First-principles data

According to r2SCAN, NaZnSeH (space group R-3m) (+1.5% biaxial strain in the (11-20) plane, other dimensions held) has an energy relative to the unstrained cell of 2.040 meV/atom and a mean in-plane stress, positive in tension of 1.154 GPa.
At the r2SCAN level, Na<sub>2</sub>UO<sub>9</sub>P<sub>2</sub> (space group Pna2<sub>1</sub>) shows an energy above hull of 0.0 meV/atom, a cohesive energy of 5.56 eV/atom, a density of 4.33 g/cm³ and a formation energy with spin-orbit coupling of -2.712 eV/atom.
At the r2SCAN level, Cu<sub>2</sub>SrO<sub>3</sub> (space group Cmmm) (300 K) shows a cubic forces at classical thermal displacements percent of harmonic of 20, a four phonon percent of heat carrying phonons scattering of 7 and a tunnelling percent of conductivity of 4.
At the r2SCAN level, NpAcNa<sub>2</sub>O<sub>6</sub> (space group P2<sub>1</sub>/c) shows an energy above hull of 47 meV/atom, a cohesive energy of 5.46 eV/atom, a density of 6.69 g/cm³ and a formation energy with spin-orbit coupling of -2.796 eV/atom.
At the r2SCAN level, PdNi<sub>6</sub>Cr<sub>2</sub> (space group C2/m) shows a quadrupole coupling size (Pd) of 101 MHz and a highest NQR line (Pd) of 30.0 MHz.
At the r2SCAN level, WTiB<sub>3</sub> (space group Cmcm) shows an interband ε2 (3 eV) of 16 and an interband ε2 (5 eV) of 11.
According to PBEsol, Sn<sub>2</sub>HgZnP<sub>3</sub>Sb (space group P1) has an energy of formation of -0.04 eV per atom.
At the r²SCAN+SOC level, ZnPt<sub>4</sub>Zr<sub>2</sub>Mg (space group R-3m) shows an energy of formation of -0.94 eV per atom.
According to r2SCAN, Ag<sub>2</sub>Mg<sub>3</sub>La (space group P6/mmm) has a field gradient Vzz (La) of 1.50 ×10²¹ V/m², a field gradient's asymmetry (La) of 0.00, a quadrupole coupling size (La) of 7.49 MHz, a highest NQR line (La) of 1.60 MHz, a field gradient Vzz (Mg) of 0.74 ×10²¹ V/m² and a field gradient's asymmetry (Mg) of 0.49.
At the HSE06 level, NaP (sodium monophosphide) (space group P2<sub>1</sub>2<sub>1</sub>2<sub>1</sub>) shows a calculated least direct gap of 1.63 eV.
According to optPBE-vdW, the neutral point defect Fe<sub>Ti</sub> (site 3 of 3) in Fe<sub>4</sub>Ti<sub>3</sub>Zr (space group P4/mmm) (32-atom host supercell, chemical potentials taken from the elemental phases) (remark: doubtful: it includes the strain energy of another functional's geometry) has a defect formation energy of 1.35 eV.
At the r2SCAN level, SnBaLi<sub>2</sub>S<sub>4</sub> (space group I-42m) shows an electron mass (in the ab plane) of 0.67 m_e and an electron mass (along c) of 0.57 m_e.